We ran DFT-PBE on tetragonal Ca₃BN₃ in P4/mmm, no. 123 ((001) biaxial strain, ε = -3.6%) and found that its lowest optical phonon at the zone centre (negative if imaginary) is 106.8 cm⁻¹. We ran AM05 on hcp Y in P6₃/mmc, no. 194 and found that its lowest optical phonon at the zone centre (negative if imaginary) is 90.34 cm⁻¹.